DFT results

With LDA, we obtain for mercury sulfide(100) surface (Pmn21) (9.6 Å thin film) a surface ionisation energy of 5.65 eV. Experiment gives HgS (phase not stated) a surface ionisation energy of 5.9 eV (photoelectric threshold). With HSE, we obtain for the (10-1) surface of CuSnF6 (P-1) (ending in half a plane of F over 2 F and CuSn, from the bulk band edges) a surface ionisation energy of 10.04 eV.